Simulation summary

compound & method & remark & Allen-Feldman thermal conductivity at 300 K [W/mK] & thermal diffusivity a (T = 300 K) [mm²/s] \\
\hline
amorphous Zn₀.₆₁Ga₀.₂₆W₀.₁₃Ox & r2SCAN+rVV10 & a learned potential made the glass; this method failed its lab check; its conductivities tend to be low & 0.694 & 0.271 \\
amorphous Zr₀.₅₄Hf₀.₃₈Lu₀.₀₈Ox & r2SCAN+rVV10 & a learned potential made the glass; this method failed its lab check; its conductivities tend to be low & 0.926 & 0.363 \\
amorphous B–C–N (26 at.% B, 65 at.% C and 9 at.% N, mass density 2.382 g cm⁻³) & r2SCAN+rVV10 & a learned potential made the glass; this method failed its lab check; its conductivities tend to be low & 1.86 & 0.929 \\
amorphous SnMgGaOx (Sn:Mg:Ga = 76:19:5) & r2SCAN+rVV10 & a learned potential made the glass; this method failed its lab check; its conductivities tend to be low & 0.836 & 0.336 \\